Calculated properties

trüstedtite (trinickel tetraselenide), double counting: fixed, bands: r2scan, kelvin: 600; r2SCAN+DMFT at 600 K with a fixed double counting; proportion of states on the magnetic ions at the poorer edge of the DMFT band gap, defined as 0 if the gap is absent or set by a broad band 0.00 %
MnMoAs<sub>2</sub> [Pmn2<sub>1</sub>]; r2SCAN+DMFT at 600 K with a fixed double counting; proportion of states on the magnetic ions at the poorer edge of the DMFT band gap, defined as 0 if the gap is absent or set by a broad band 0.00 %; mean persistent Mn moment (DMFT) 2.76 Bohr magnetons